{"formula": "LaNi4Ag", "sg": "F-43m, No. 216", "xc": "DFT (LDA)", "conventional cell volume [Å³]": 333.7, "number of formula units Z": 4}
{"formula": "Be4B", "sg": "P4/mcc", "xc": "r²SCAN+rVV10", "conventional cell volume [Å³]": 82.90, "number of formula units Z": 2, "volume per atom [Å³]": 8.290}
{"formula": "CsCdCoH6", "sg": "P312, No. 149", "xc": "DFT-HSE06", "conventional cell volume (Z = 1) [Å³]": 125.2}
{"formula": "SnSiO4", "sg": "C2221, No. 20", "xc": "MACE-MPA-0 (machine-learned potential)", "conventional cell volume [Å³]": 430.2, "number of formula units Z": 4}
{"formula": "B3P2Sb", "sg": "Imm2, No. 44", "xc": "DFT (LDA)", "conventional cell volume (Z = 2) [Å³]": 158.2}
{"formula": "Cs2Mg2SnTe4", "sg": "C2/m", "xc": "PBEsol+U", "conventional cell volume [Å³]": 663.9, "number of formula units Z": 2, "volume per atom [Å³]": 36.88}
{"formula": "gamma-titanium aluminide", "xc": "PET-OMat-S (machine-learned potential)", "conventional cell volume [Å³]": 32.46, "number of atoms in the cell": 2}
{"formula": "thallium(I) hydroxide (TlOH)", "sg": "R-3m, No. 166", "xc": "rev-vdW-DF2", "conventional cell volume (hexagonal axes, 54 atoms) [Å³]": 969.8}